{"formula": "TbK3Cl6", "sg": "P21/c", "xc": "DFT (r2SCAN)", "remark": "with a line 72% as strong at 139 cm⁻¹", "wavenumber of the most intense Raman band in the region above 50 cm⁻¹ [cm-1]": 266}